Computed values

| crystal | space group | theory | result |
|---|---|---|---|
| FeCo4Al | P3m1 | r2SCAN+rVV10 | unit-cell volume 67.62 Å³; number of formula units Z 1 |
| Sn11C | P3m1 | DFT (PBEsol) | cell volume V (12 atoms) 379.0 Å³; volume per atom 31.59 Å³ |
| Y4Co4Ga | C2/m | DFT-LDA | unit-cell volume 317.1 Å³; number of formula units Z 2 |
| U2Ir3Zn14 | R-3m | DFT (PBE) | unit cell volume (hexagonal axes, 57 atoms) 923.4 Å³ |
| In3AlP3As | Amm2 | DFT-LDA | unit cell volume 387.2 Å³; number of formula units Z 2 |
| RhSbO3(TeO3) | P1 | r2SCAN+rVV10 | unit cell volume (9 atoms) 121.6 Å³ |
| MgIn2SnAs4 | Aem2 | PET-MAD-S 1.6 (machine-learned potential) | unit cell volume (32 atoms) 899.9 Å³; volume per atom 28.12 Å³ |
| Y2PdO4 | Pbca | r2SCAN meta-GGA | unit-cell volume (28 atoms) 367.4 Å³ |